Task: estimate the r2SCAN+U result for Tl-1212 TlBa2YCu2O7.
Answer: hull distance 0.0 meV atom⁻¹, crystal density 7.20 g/cm³ and formation energy with SOC -2.124 eV/atom

Task: estimate the r2SCAN+rVV10 result for C8H6Br2O (space group No. 19).
Answer: hull distance 216 meV atom⁻¹, cohesive energy 4.89 eV/atom and crystal density 2.25 g/cm³

Q: What does r2SCAN+U give for La2TiVO6 (space group P21/c)?
A: The hull distance is 0.0 meV atom⁻¹ and the crystal density is 6.32 g/cm³.

Task: estimate the r2SCAN+rVV10 result for AgS2IO8 (space group No. 12).
Answer: hull distance 0.0 meV atom⁻¹, cohesive energy 3.78 eV/atom, crystal density 4.29 g/cm³ and formation energy with SOC -0.987 eV/atom

Q: What does r²SCAN give for Li2La3CmSb2O12 (space group No. 1)?
A: The hull distance is 3 meV atom⁻¹, the cohesive energy is 5.73 eV/atom, the crystal density is 7.23 g/cm³, the total magnetic moment is 7 μB per formula unit and the formation energy with SOC is -2.824 eV/atom.

Q: What does r²SCAN give for ThRuH6 (space group No. 166)?
A: The hull distance is 0.0 meV atom⁻¹, the cohesive energy is 3.76 eV/atom, the crystal density is 8.25 g/cm³ and the formation energy with SOC is -0.475 eV/atom.

Q: What does r²SCAN give for SrBiO2I (space group No. 63)?
A: The hull distance is 0.0 meV atom⁻¹, the cohesive energy is 4.22 eV/atom, the crystal density is 6.49 g/cm³ and the formation energy with SOC is -1.931 eV/atom.

Task: estimate the r2SCAN+rVV10 result for C34H20N2O8 (space group No. 2).
Answer: hull distance 193 meV atom⁻¹, cohesive energy 5.58 eV/atom and crystal density 1.55 g/cm³